r²SCAN with HSE06 band edges predicts that the point defect Ge_Be in Ag2BeGeS4 (I-4) (remark: further charges may be stable) has a charge-state transition level (2+/0) referenced to the VBM of 1.24 eV, a charge-state transition level (2+/0) under the CBM of 1.42 eV, a charge-state transition level (0/2−) referenced to the VBM of 2.58 eV and a charge-state transition level (0/2−) under the CBM of 0.08 eV.

HSE gives the Si_B–As_B complex in cubic BAs a charge-state transition level (0/−) referenced to the VBM of 1.58 eV and a charge-state transition level (0/−) under the CBM of 0.24 eV.

r²SCAN with HSE06 band edges gives the point defect Dy_Ba in BaZn3Sn4O12 (Im-3) (remark: 4f levels left out) a charge-state transition level (+/0) referenced to the VBM of 2.95 eV and a charge-state transition level (+/0) under the CBM of 0.01 eV.

DD-RSH-CAM predicts that the point defect Ge_Mg in Mg2Ge3O8 (C2/m) (remark: further charges may be stable) has a charge-state transition level (2+/0) referenced to the VBM of 4.92 eV and a charge-state transition level (2+/0) under the CBM of 2.29 eV.